Simulation summary

We ran r²SCAN+U on the silver manganese chloride AgMn2Cl6 [P-31m] and found that its volume of the unit cell is 202.7 Å³ and its number of atoms in the cell is 9.